DFT results

We ran r2SCAN with HSE06 band edges on the B_Mg defect in magnesium oxide (optimal growth conditions for forming the defect) and found that its ΔHf (EF = E_VBM + Eg/2) is 2.49 eV.
When electrons as charge carriers in triclinic InPO4·H2O [P-1] is calculated with HSE06 + SOC, the maximum power factor divided by relaxation time at 300 K is 2.8 ×10¹⁰ W/(m K² s), the maximum power factor divided by relaxation time at 600 K is 7.8 ×10¹⁰ W/(m K² s) and the maximum power factor divided by relaxation time at 900 K is 14 ×10¹⁰ W/(m K² s).
We ran r2SCAN+rVV10 on monoclinic ordered Mg0.5Zn0.5SiP2 [P21] and found that its compression modulus is 87 GPa.
When tetragonal Al8CoHf2 [P4/mmm] is calculated with r2SCAN, the ΔHf is -0.43 eV per atom.